Calculated properties

crystal & symmetry & method & remark & result \\
\hline
CuPt4Ni3 & #139 & r2SCAN & another spin order may be lower & net magnetic moment per f.u. 4.14 Bohr magnetons \\
Co7Al & #225 & OFR2 & - & total spin moment 10.47 μB per formula unit \\
HfPd3 & Pm-3m & r2SCAN & - & net magnetic moment 0.00 μB/formula unit \\
Li2Ge2O5 & Ccc2 & r2SCAN+rVV10 & - & magnetic moment per formula unit 0.00 μB \\
Mn3Co3B2C & #174 & r2SCAN & - & magnetic moment per formula unit 12.6 μB \\
Ba2HgBi6 & #225 & r2SCAN+rVV10 & - & total magnetic moment per formula unit 0.00 μB \\
Sr5La19Bi3S29 & #1 & r2SCAN & - & total magnetic moment 0.00 μB/formula unit \\
KSnS2 & #166 & r2SCAN & - & magnetic moment per formula unit 0.00 μB \\